First-principles data

In3Se2 (R-3m) was studied in r2SCAN, where its Fermi-surface rms of the electron group velocity equals 0.77 ×10⁶ m/s, its electron–phonon coupling-weighted log-average phonon energy ħω_log equals 9.2 meV, its λ-weighted rms phonon frequency √⟨ω²⟩ equals 11 meV, its λ⟨(ħω)²⟩ equals 59 meV², its median phonon energy weighted by α²F(ω)/ω equals 9.7 meV and its phonon cutoff energy equals 18 meV.